r2SCAN+rVV10 predicts that KNH2SeO3 in P21/c has a monolayer thickness excluding van der Waals radii of 8.32 Å, a stacking period per layer in the parent crystal of 7.76 Å and a nearest atom-pair distance across the interlayer gap of 1.86 Å.

r2SCAN+rVV10 predicts that CaAu2GeS4 in I222 has a monolayer thickness excluding van der Waals radii of 2.76 Å, a stacking period per layer in the parent crystal of 4.23 Å and a nearest atom-pair distance across the interlayer gap of 3.23 Å.